Simulation summary

## Y3Si3F2 (space group Cmcm)
r2SCAN+rVV10 results
degree of current spin polarization (negative when minority-spin dominated): 0.0 %
rms electron velocity at the Fermi level: 3.62 10⁵ m/s
smallest principal plasma frequency: 0.46 eV
resistivity–mean free path product: 29.8 10⁻¹⁶ Ω m²
resistivity times electron mean free path along the axis where the product is smallest: 14.0 10⁻¹⁶ Ω m²
product of bulk resistivity and mean free path along the least favourable axis: 785.0 10⁻¹⁶ Ω m²

## Co3Ge2Si (space group P6/mmm)
r2SCAN+rVV10 results
degree of current spin polarization (negative when minority-spin dominated): 0.0 %
rms electron velocity at the Fermi level: 6.49 10⁵ m/s
smallest principal plasma frequency: 2.23 eV
resistivity–mean free path product: 12.1 10⁻¹⁶ Ω m²
resistivity times electron mean free path along the axis where the product is smallest: 4.8 10⁻¹⁶ Ω m²
product of bulk resistivity and mean free path along the least favourable axis: 50.1 10⁻¹⁶ Ω m²

## Nb6SnTe (space group Pm-3)
r²SCAN results
degree of current spin polarization (negative when minority-spin dominated): 0.0 %

## TiW2NiB3 (space group Cmcm)
r2SCAN+rVV10 results
degree of current spin polarization (negative when minority-spin dominated): 0.0 %
rms electron velocity at the Fermi level: 3.69 10⁵ m/s
smallest principal plasma frequency: 3.62 eV
resistivity–mean free path product: 13.5 10⁻¹⁶ Ω m²
resistivity times electron mean free path along the axis where the product is smallest: 12.7 10⁻¹⁶ Ω m²
product of bulk resistivity and mean free path along the least favourable axis: 14.6 10⁻¹⁶ Ω m²

## RbPb4Bi3 (space group R-3m)
r²SCAN results
degree of current spin polarization (negative when minority-spin dominated): 0.0 %
smallest principal plasma frequency: 0.98 eV
largest principal plasma frequency: 4.16 eV
resistivity–mean free path product: 26.7 10⁻¹⁶ Ω m²
resistivity times electron mean free path along the axis where the product is smallest: 18.8 10⁻¹⁶ Ω m²
product of bulk resistivity and mean free path along the least favourable axis: 164.7 10⁻¹⁶ Ω m²

## ScNb3C4 (space group P4/mmm)
r2SCAN+rVV10 results
degree of current spin polarization (negative when minority-spin dominated): 0.0 %
rms electron velocity at the Fermi level: 6.58 10⁵ m/s
smallest principal plasma frequency: 3.84 eV
resistivity–mean free path product: 13.2 10⁻¹⁶ Ω m²
resistivity times electron mean free path along the axis where the product is smallest: 10.9 10⁻¹⁶ Ω m²
product of bulk resistivity and mean free path along the least favourable axis: 22.3 10⁻¹⁶ Ω m²

## YAg (space group Cmcm)
r2SCAN+rVV10 results
degree of current spin polarization (negative when minority-spin dominated): 0.0 %
rms electron velocity at the Fermi level: 3.68 10⁵ m/s
smallest principal plasma frequency: 3.43 eV
resistivity–mean free path product: 14.9 10⁻¹⁶ Ω m²
resistivity times electron mean free path along the axis where the product is smallest: 13.6 10⁻¹⁶ Ω m²
product of bulk resistivity and mean free path along the least favourable axis: 16.6 10⁻¹⁶ Ω m²

## Sc6CoTe2 (space group P-62m)
r2SCAN+rVV10 results
degree of current spin polarization (negative when minority-spin dominated): 18 %
rms electron velocity at the Fermi level: 2.00 10⁵ m/s
smallest principal plasma frequency: 1.56 eV
resistivity–mean free path product: 22.9 10⁻¹⁶ Ω m²
resistivity times electron mean free path along the axis where the product is smallest: 12.4 10⁻¹⁶ Ω m²
product of bulk resistivity and mean free path along the least favourable axis: 39.8 10⁻¹⁶ Ω m²